First-principles data

r2SCAN+rVV10 gives Sn2GeTe3 [Immm] a DOS(EF) (with SOC) of 0.005 per eV per atom.
r²SCAN gives tetragonal Ca2 La1 Y1 [P4mm] a saturation magnetic polarisation Js of 0.054 T and a spin polarisation at the Fermi level of -42 %.
r²SCAN predicts that melt-quenched amorphous B₁₄Fe₈₂Si₄ (remark: a learned potential made the glass) has a density of 7.32 g/cc.
MACE-MPA-0 (machine-learned potential) gives tetragonal Ta2 W1 [I4/mmm] (remark: without LO-TO splitting) a highest phonon wavenumber at q = 0 (without LO–TO splitting) of 171 cm^-1.
r²SCAN gives orthorhombic ordered Ba₁.₅Ca₀.₅Si [Ibam] a 5p orbital population per Ba atom (occupied states) of 6.0, a band center ε_5p − E_VBM of occupied Ba states of -14.14 eV, a 3p orbital population per Si atom (occupied states) of 4.4 and a band center ε_3p − E_VBM of occupied Si states of -1.02 eV.
r2SCAN+rVV10 with HSE06 band edges predicts that F vacancy in WOF4 [I4] (in the growth that favours it most) has a defect formation energy at mid-gap of 0.08 eV.
r2SCAN+rVV10 gives monoclinic Br6 Hg1 Zn2 [C2/c] an average net Bader charge per Hg atom of 0.74 e, an average net Bader charge per Zn atom of 1.02 e and an average net Bader charge per Br atom of -0.46 e.
r2SCAN+rVV10 with HSE06 band edges gives V_O in monoclinic iodosyl sulfate [C2/c] (crystallographic site 8f, atomic coordinates (0.22, 0.49, 0.14)) a charge-state transition level (0/-) referenced to the VBM of 2.10 eV, a charge-state transition level (0/-) under the CBM of 0.98 eV, a charge-state transition level (-/2-) referenced to the VBM of 2.57 eV and a charge-state transition level (-/2-) under the CBM of 0.51 eV.
GGA-PBEsol gives tetragonal Ag1 Au3 Cu2 [P4/mmm] (in the Pd₃AgCu₂ lattice) an average DOS within approximately ±0.2 eV of the Fermi level of 0.258 states/eV per atom, a polarization-averaged intraband plasma energy of 8.808 eV, an ωp (basal plane) of 9.177 eV, a (ρλ)_avg over directions of 7.903 10⁻¹⁶ Ω m², an in-plane ρ0 × λ (⊥ c) of 7.216 10⁻¹⁶ Ω m² and a c-axis resistivity scaling figure of merit (ρ0λ) of 9.761 10⁻¹⁶ Ω m².
r²SCAN predicts that monoclinic B12 Cr2 Mo1 Nd3 [C2/m] has a ΔEf of -0.56 eV/atom.
DD-RSH-CAM predicts that Hᵢ in kyanite-type Al₂GeO₅ has a charge-state transition level (+/-) referenced to the VBM of 6.00 eV and a charge-state transition level (+/-) under the CBM of 2.12 eV.
r2SCAN+rVV10 gives triclinic Cs2 Sn1 Te3 [P-1] a tin electric field gradient (Vzz) of -11.0 ×10²¹ V/m² and an EFG asymmetry parameter η at the Sn site of 0.92.
r²SCAN predicts that orthorhombic Mo1 Pd2 Pt2 W1 [Pmm2] (superlattice with 2/2 periodicity) has a ΔEf of -0.24 eV/atom.
HSE predicts that triclinic C₁₄H₁₄Cl₄O [P-1] has a calculated minimum direct band gap of 5.05 eV and a calculated Eg^SOC of 4.99 eV.
r²SCAN predicts that CsBiCr2O8 [P-3] has a 3d orbital population per Cr atom (occupied states) of 3.9, a band center ε_3d − E_VBM of occupied Cr states of -3.91 eV, a 2p orbital population per O atom (occupied states) of 4.7 and a band center ε_2p − E_VBM of occupied O states of -2.41 eV.
r2SCAN+rVV10 gives monoclinic Ca4 Cl8 Hg1 [C2/m] a calculated band-gap energy of 3.96 eV.
r2SCAN+rVV10 shifted to the HSE06 gap predicts that SrCaPbCl6 [P42nm] has a refractive index in the long-wavelength limit of 1.76, a high-frequency dielectric constant ε∞ of 3.09, a real part of the complex refractive index at 589 nm of 1.79, a birefringence Δn at long wavelengths of 0.042, a 589 nm birefringence of 0.044 and a νd of 30.
r²SCAN predicts that PdPt6Sb2 [Immm] has a palladium electric field gradient (Vzz) of -2.22 ×10²¹ V/m², a Pd NQCC (absolute value) of 35.5 MHz, a highest Pd NQR frequency of 10.1 MHz, an antimony electric field gradient (Vzz) of -19.0 ×10²¹ V/m² and an EFG asymmetry parameter η at the Sb site of 0.25.
r2SCAN+rVV10 with HSE06 band edges gives Li_Zn in orthorhombic Cd1 S1 Te4 Zn4 [Imm2] (4d position, fractional coordinates 0, 0.41, 0.05, optimal growth conditions for forming this defect) a formation energy at the VBM for charge state 0 of 0.93 eV and a formation energy at the VBM for charge state -1 of 0.98 eV.
HSE06+SOC predicts that trigonal ordered HfSe₁.₅S₀.₅ [P-3m1] has a thermoelectric power of the undoped crystal at 600 K with density-of-states scattering of 451 uV/K and a thermoelectric power of the undoped crystal at 900 K with density-of-states scattering of 304 uV/K.
r²SCAN gives tetragonal Nb2 V1 Zn1 [P4/mmm] a DOS at the Fermi level of 0.85 per eV per atom.
PBEsol+DMFT at 600 K with a fixed double counting gives orthorhombic C3 Ta2 Zr1 [Immm] a magnetic-ion share of the DMFT DOS at the gap edge where that share is smaller (0 if gapless or if a wide band sets the gap) of 0.00 %.
r2SCAN+U shifted to the HSE06 gap gives K3AgCo2F9 [C2/m] a refractive index for 589 nm light polarised at an angle of 32° to the a-axis of 1.40, a refractive index (589 nm, 34° from c) of 1.79 and a refractive index along the b axis at 589 nm of 2.15.
r²SCAN predicts that monoclinic Ag2 La6 N1 [P2₁/c] has a 2p orbital population per N atom (occupied states) of 3.9 and a band center ε_2p − EF of occupied N states of -3.36 eV.